Computed values

Crystal & Symmetry & Theory & Remark & ΔHf [eV per atom] \\
\hline
Hf₂Ta₂CN₃ & #65 & DFT (PBEsol) & - & -1.3 \\
Ca₃Ir₂Si₃ & #63 & DFT (r2SCAN) & - & -0.8 \\
Mg₂Sc₂Zr & #139 & PET-OMAD-S (machine-learned potential) & - & 0.0 \\
BaCuSi₂ & #63 & DFT-LDA & doubtful: it includes the strain energy of another functional's geometry & -0.3 \\